First-principles data

Ba1 Cu2 Ga1 [No. 166] by DFT-r2SCAN → 50 K vibrational entropy 28.0 J/(mol K), 100 K vibrational entropy 71.2 J/(mol K), 200 K vibrational entropy 130.4 J/(mol K), 298 K vibrational entropy 168.4 J/(mol K), 600 K vibrational entropy 236.8 J/(mol K), 1000 K vibrational entropy 287.6 J/(mol K)
Mo5 V3 [No. 123] by DFT-r2SCAN → E_above_hull 3 meV per atom, cohesive energy (E_coh) 5.40 eV atom⁻¹, Fermi-level density of states 0.53 per eV per atom, γ_band 10.08 mJ/(mol K²), theoretical density 8.97 g cm⁻³
C2 N3 Ti8 [No. 166], element: Ti by r2SCAN, harmonic → ratio of upper to lower edge energy of the lowest-energy phonon gap with the r2SCAN meta-GGA (taken as 1 if gapless) 1.27, zero-point energy EZP from r2SCAN phonons 72.0 meV per atom, harmonic vibrational entropy at 298 K from r2SCAN 205 J/(mol K), centroid of the Ti-projected phonon DOS calculated with r2SCAN 278 cm⁻¹, titanium mean force constant ⟨F⟩ calculated with r2SCAN 242 N/m, square root of the one-axis MSD of titanium atoms at 0 K calculated with the r²SCAN functional 0.0379 Å
Cr1 P1 Se4 [No. 12] by r2SCAN+rVV10 → heat capacity at constant volume (50 K) 43.8 J/(mol K), heat capacity at constant volume (100 K) 87.0 J/(mol K), heat capacity at constant volume (200 K) 123.6 J/(mol K), heat capacity at constant volume (298 K) 136.2 J/(mol K), heat capacity at constant volume (600 K) 145.8 J/(mol K), heat capacity at constant volume (1000 K) 148.2 J/(mol K)
Ge4 Ru4 Sr3 [No. 217] by DFT-r2SCAN → E_above_hull 29 meV per atom, cohesive energy (E_coh) 4.70 eV atom⁻¹, Fermi-level density of states 0.37 per eV per atom, γ_band 9.7 mJ/(mol K²), theoretical density 6.95 g cm⁻³
La1 O1 P1 Pt1 [No. 129] by DFT-r2SCAN → E_above_hull 73 meV per atom, cohesive energy (E_coh) 6.06 eV atom⁻¹, Fermi-level density of states 0.32 per eV per atom, γ_band 3.00 mJ/(mol K²), theoretical density 8.74 g cm⁻³, SOC-corrected formation energy -2.087 eV atom⁻¹
Ag1 Pt3 [No. 47] by DFT-r2SCAN → minimum optical phonon frequency ω_min at the Γ point (imaginary modes negative) 74.88 cm⁻¹, mean linear thermal expansivity at 300 K 10.65 ppm/°C, mean Gruneisen parameter ⟨γ⟩ (300 K) 2.626, Cp at 300 K 102.48 J/(mol K), S_298.15 166.08 J/(mol K)
LaPd4In2 [I4/mmm] by DFT-r2SCAN → E_above_hull 0.0 meV per atom, cohesive energy (E_coh) 4.34 eV atom⁻¹, Fermi-level density of states 0.44 per eV per atom, γ_band 7.21 mJ/(mol K²), theoretical density 9.78 g cm⁻³
MoPt6Cu [P4/mmm] by DFT-r2SCAN → E_above_hull 0.0 meV per atom, cohesive energy (E_coh) 5.71 eV atom⁻¹, Fermi-level density of states 0.63 per eV per atom, γ_band 12.00 mJ/(mol K²), theoretical density 18.64 g cm⁻³, SOC-corrected formation energy -0.248 eV atom⁻¹
Al3 Au2 Ir1 Zr3 [No. 189] by DFT-r2SCAN → E_above_hull 0.0 meV per atom, cohesive energy (E_coh) 5.51 eV atom⁻¹, Fermi-level density of states 0.46 per eV per atom, γ_band 9.81 mJ/(mol K²), theoretical density 9.57 g cm⁻³, SOC-corrected formation energy -0.894 eV atom⁻¹
hexagonal close-packed barium (Ba), started as Cmcm by DFT-PBEsol → S_298.15 62.41 J/(mol K); vs measured: Ba (bcc, Im-3m): standard entropy = 62.8 J/(mol K) (298 K)
Fe2 Mn1 Ti3 [No. 123], at 8 GPa by PBEsol+DMFT → electronic specific-heat coefficient γ 19.764 mJ/(mol K²)
SrCu2GaAl [P4/nmm] by DFT-r2SCAN → E_above_hull 118 meV per atom, cohesive energy (E_coh) 3.45 eV atom⁻¹, Fermi-level density of states 0.47 per eV per atom, γ_band 5.50 mJ/(mol K²), theoretical density 5.43 g cm⁻³
Cu2MgGeSe4 [I-42m] by DFT-r2SCAN → average atomic volume at 300 K 22.84 Å^3/atom, density at 300 K 4.91 g cm⁻³, bulk modulus without zero-point or thermal effects 63 GPa, inverse compressibility at 0 K 62 GPa, inverse compressibility at 300 K 61 GPa, constant-pressure heat capacity at 300 K 189.6 J/(mol K)
Sc4C2PH [No. 63] by DFT-r2SCAN → E_above_hull 0.0 meV per atom, cohesive energy (E_coh) 5.63 eV atom⁻¹, Fermi-level density of states 0.007 per eV per atom, γ_band 0.136 mJ/(mol K²), theoretical density 3.52 g cm⁻³
ZnTi2N3 [R3m] by r2SCAN, harmonic → ratio of upper to lower edge energy of the lowest-energy phonon gap with the r2SCAN meta-GGA (taken as 1 if gapless) 1.09, zero-point energy EZP from r2SCAN phonons 66.4 meV per atom, harmonic vibrational entropy at 298 K from r2SCAN 114.0 J/(mol K)
Lu [P63/mmc] by DFT-r2SCAN → 50 K vibrational entropy 9.0 J/(mol K), 100 K vibrational entropy 22.3 J/(mol K), 200 K vibrational entropy 38.4 J/(mol K), 298 K vibrational entropy 48.1 J/(mol K), 600 K vibrational entropy 65.4 J/(mol K), 1000 K vibrational entropy 78.1 J/(mol K); vs measured: standard entropy = 50.96 J/(mol K) (hcp, 298.15 K)
Al1 Hf3 N1 [No. 63] by r2SCAN, harmonic → harmonic vibrational entropy at 298 K from r2SCAN 142.5 J/(mol K), max. phonon frequency at q = 0 (r2SCAN, without NAC) 531 cm⁻¹, largest imaginary phonon frequency (r2SCAN, given as negative, 0 if none) 0 cm⁻¹, lowest zone-center optical phonon frequency from r2SCAN (imaginary modes shown as negative) 93 cm⁻¹, phonon DOS centroid (r2SCAN) 235 cm⁻¹, zero-point energy EZP from r2SCAN phonons 43.7 meV per atom
H1 La2 N1 Te1 [No. 119] by DFT-r2SCAN → 50 K vibrational entropy 20.0 J/(mol K), 100 K vibrational entropy 56.0 J/(mol K), 200 K vibrational entropy 108.5 J/(mol K), 298 K vibrational entropy 145.0 J/(mol K), 600 K vibrational entropy 219.0 J/(mol K), 1000 K vibrational entropy 279.0 J/(mol K)
NiSn with 4 of 10 Sn atoms replaced by Ga by DFT-r2SCAN (remark: it fails the test of stability) → relative formation volume -9.79 %, formation energy -0.2361 eV/atom, E_hull (compound itself excluded from the hull) 0.0877 eV/atom
In1 Mg3 Zn8 [No. 156] by DFT-r2SCAN → E_above_hull 29 meV per atom, cohesive energy (E_coh) 1.71 eV atom⁻¹, Fermi-level density of states 0.26 per eV per atom, γ_band 7.3 mJ/(mol K²), theoretical density 5.99 g cm⁻³
As5 Ca2 Ni6 [No. 139] by DFT-r2SCAN → E_above_hull 30 meV per atom, cohesive energy (E_coh) 4.17 eV atom⁻¹, Fermi-level density of states 0.61 per eV per atom, γ_band 18.8 mJ/(mol K²), theoretical density 6.62 g cm⁻³
Pd2ZrSi [Cmcm] by DFT-r2SCAN → E_above_hull 63 meV per atom, cohesive energy (E_coh) 5.51 eV atom⁻¹, Fermi-level density of states 0.57 per eV per atom, γ_band 5.40 mJ/(mol K²), theoretical density 8.60 g cm⁻³
Ca1 Co1 Sn1 [No. 129] by PBEsol+DMFT → electronic specific-heat coefficient γ 23.352 mJ/(mol K²)